orthorhombic Ca$_6$MgGa$_5$ in No. 65 by r²SCAN → unscreened intraband plasma energy 4.77 eV, minimum Drude plasma frequency over polarization directions 4.06 eV, lowest bulk plasmon energy 11.13 eV, Q$_{LSP}$ (−ε′/ε″) at 633 nm 0.52, total solar absorptance of an opaque surface 34 %, T$_{lum}$ (film thickness 10 nm) 33 %
cubic HfZrFeIr in No. 216 by r²SCAN → unscreened intraband plasma energy 4.00 eV, lowest bulk plasmon energy 13.33 eV, total solar absorptance of an opaque surface 45 %, T$_{lum}$ (film thickness 10 nm) 25 %, ⟨ε$_2$^inter⟩ (800–2500 nm) 34
orthorhombic PtZn$_2$ in No. 63 by r²SCAN → unscreened intraband plasma energy 6.94 eV, minimum Drude plasma frequency over polarization directions 5.56 eV, lowest bulk plasmon energy 15.32 eV, Q$_{LSP}$ (−ε′/ε″) at 633 nm 0.70, total solar absorptance of an opaque surface 34 %
PtCuAg2 in P4mm by r²SCAN → unscreened intraband plasma energy 6.92 eV, minimum Drude plasma frequency over polarization directions 6.46 eV, Q$_{LSP}$ (−ε′/ε″) at 633 nm 0.58, total solar absorptance of an opaque surface 30 %, T$_{lum}$ (film thickness 10 nm) 29 %, bandwidth of hyperbolic dispersion 0.00 eV